{"compound": "hexagonal Al2YCaSi2", "space_group": "P-6m2", "method": "r2SCAN meta-GGA", "net magnetic moment [μB/formula unit]": 0.00}